triclinic CuGeF6 [P-1, #2]; r2SCAN; rate of change of the band gap with pressure -14.0 meV/GPa; calculated band gap volume deformation potential 0.46 eV; calculated aV (lowest direct gap) 0.45 eV; normalized volume derivative of the magnetic moment, (V/M)(dM/dV) -0.02; bulk modulus B 32.7 GPa